Simulation summary

crystal  space group  system  measured  theory  remark  result
Mg₅Zn₄  P6₃/mcm  -  -  DFT (r2SCAN)  -  atomic volume 18.3 Å³ per atom
BaSrO₂  R-3m  -  -  HSEsol  -  static dielectric constant ε_0 28.2
Pb₃ZrTi₂O₉  Cm  -  -  DFT (r2SCAN)  signs depend on the cell's orientation  Pockels coefficient r23 9.20 pm/V; Pockels coefficient r51 -8.24 pm/V; Pockels coefficient r21 5.11 pm/V; Pockels coefficient r31 -1.63 pm/V
TlVO(SO4)2  P212121  O vacancy, site 4a at 0.05 0.59 0.36  -  r²SCAN with HSE06 band edges  further charges may be stable  unpaired electron number in the q = +2 state 0.00; unpaired electron number in the q = +1 state 1; unpaired electron number in the q = 0 state 0.00
Bi₃GaSb₂O₁₁  Pc  -  Bi3GaSb2O11 (cubic, Pn-3): density = 8.67 g/cm³ (calculated from X-ray cell)  DFT (r2SCAN)  -  distance to the convex hull 0.0 meV/atom; E_coh per atom 4.28 eV/atom; mass per unit volume 8.58 g/cc; DFT+SOC formation energy -1.484 eV/atom
Fr₂AgSbBr₆  Fm-3m  -  -  r²SCAN+rVV10  -  theoretical bandgap 1.06 eV
TaSi₂(10-11) (P6₄22) on an InNbO₄(010) (P2/c) substrate  -  -  -  r²SCAN+rVV10  this method failed a lab check: work of separation  separation work 1.71 J m⁻²
beta-RbCuC₂  -  -  -  DFT (r2SCAN)  -  in-plane (ab) hole effective mass 5.3 m₀; hole effective mass along [001] 0.43 m₀